Q: What does DFT-r2SCAN give for AlZnLa2 [No. 25]?
A: The bulk modulus is 42 GPa.

Q: What does r2SCAN+rVV10 give for Hg4Te3Se [No. 31] (remark: may be too low, without LO-TO splitting)?
A: The highest phonon frequency ω_max is 165 1/cm.

Task: estimate the DFT-r2SCAN result for Sn2MnLu2 [No. 12].
Answer: bulk modulus 76 GPa

Task: estimate the DFT-r2SCAN result for TaZr2Mg [No. 47].
Answer: DOS at E_F 1.17 per eV per atom

Q: What does DFT-r2SCAN give for ZnPd2 [No. 139] (remark: metallic, and in good metals electrons carry most of the heat)?
A: The B/G is 2.95, the longitudinal sound velocity v_L is 4.73 km/s, the transverse speed of sound is 2.29 km/s, the mean sound speed is 2.57 km/s, the Debye temperature T_D is 316 K and the lower limit of lattice thermal conductivity is 0.88 W m⁻¹ K⁻¹.

Q: What does DFT-HSE06 give for SrCo3P3O12 [No. 74]?
A: The max abs(m) in Co atomic spheres is 3.13 μ_B.

Q: What does r2SCAN+rVV10 give for LaSn3(111) deposited on Co2MnSi(111)?
A: The interface separation energy is 2.98 J m⁻², the shortest distance across the interface is 2.47 Å and the contact potential difference Φ(LaSn3) − Φ(Co2MnSi) is -0.23 eV.

Task: estimate the PET-OMat-S (machine-learned potential) result for Zn2MgO3 [No. 119] (-1% biaxial strain parallel to (001)).
Answer: mean atomic volume 12.3 Å³/atom

Q: What does r2SCAN+rVV10 with HSE06 band edges give for P vacancy in In3AsP2 [Cc] (site 4a at 0.38 0.42 0.13, in the growth that favours it most) (remark: further charges may be stable)?
A: The midgap formation energy is 1.85 eV.

Task: estimate the DFT-r2SCAN result for RbScSe2O7 [No. 166].
Answer: enthalpy of formation -1.76 eV atom⁻¹

Task: estimate the DFT-r2SCAN result for the (110) surface plane of GaP (gallium monophosphide) (terminated by GaP over GaP).
Answer: empty surface state depth below E_C 0.52 eV and mean in-plane tensile surface stress 0.6 N/m

Task: estimate the DFT-r2SCAN result for chalcopyrite BeGeP2 (evaluated at temperature T = 600 K).
Answer: a-axis lattice thermal conductivity 30 W m⁻¹ K⁻¹, b-direction phonon thermal conductivity k_ph 30 W m⁻¹ K⁻¹ and lattice thermal conductivity along the c axis 32 W m⁻¹ K⁻¹

Q: What does DFT-r2SCAN give for MoWTaSi6 [No. 42]?
A: The λ is 0.241 and the average distance an electron travels between collisions at room temperature is 11.36 nm.

Q: What does DFT-HSE06 give for Li_i in half-Heusler AlLiGe?
A: The (0/1+) donor level above the valence band is 0.40 eV and the (0/1+) donor level below the conduction band is 0.01 eV.

Q: What does r2SCAN shifted to the HSE06 gap+SOC give for HfSrTe3 [No. 12]?
A: The calculated energy difference ΔE (absorption onset minus band gap) is 0.62 eV, the direct absorption onset at α = 10 μm⁻¹ is 1.93 eV, the direct-transition absorption coefficient α(589 nm) is 21 per μm and the photovoltaic efficiency limit of a 0.5 μm film from direct optical transitions is 16.3 %.

Task: estimate the DFT-r2SCAN result for Ba6IrPt [R-3].
Answer: elastic tensor component C15 -0.7 GPa

Q: What does DFT-HSE06 give for Bi2ScNaO6 [No. 146] (+1.5% biaxial strain parallel to (0001))?
A: The calculated band gap E_g is 1.62 eV.

Task: estimate the DFT-r2SCAN result for Y4GaAlO [Cmcm].
Answer: mean Y Bader volume 18.0 Å³, mean Ga Bader volume 39.3 Å³, mean Al Bader volume 40.9 Å³ and mean O Bader volume 13.1 Å³

Q: What does MACE-MPA-0 (machine-learned potential) give for Pd4Zr3Sb2As2 [No. 121]?
A: The lowest ω_opt(Γ) (< 0 if imaginary) is 61.30 1/cm.

Q: What does DFT-r2SCAN give for the (010) surface plane of AsHS2 [No. 9]?
A: The surface formation energy is 0.07 J m⁻².

Q: What does DFT-HSE06 give for skutterudite Co2Ge3S3 [No. 148]?
A: The calculated band gap E_g is 1.19 eV.

Q: What does DFT-r2SCAN give for NaMgScWO6 [P21]?
A: The calculated band gap E_g is 4.02 eV.

Task: estimate the DFT-HSE06 result for Mo2ZrSiC4 [No. 156].
Answer: mean atomic volume 12.7 Å³/atom

Task: estimate the r2SCAN+rVV10 result for CmOI [No. 59].
Answer: density 7.61 g/cm3, signed distance to the hull of all other phases (positive above) 162 meV per atom and atomization energy per atom 5.53 eV atom⁻¹